Calculated properties

Task: estimate the r²SCAN+rVV10 result for CaF2(111) covered by TiAl(101) (remark: this method failed a lab check: a work of adhesion's change between two substrates).
Answer: interfacial work of separation 0.530 J/m², effective work of adhesion min(W_sep, 2γ_metal) 0.529 J/m² and angle of contact 138 deg